Calculated properties

Sn3GeO8 (Immm, no. 71) by r2SCAN => specific heat (300 K) 0.395 J/g·K
vanadium(II) oxide (Pmmn, no. 59) by r2SCAN+U => specific heat (300 K) 0.595 J/g·K
2H-CuYO2 (P63/mmc, no. 194) by r2SCAN => specific heat (300 K) 0.442 J/g·K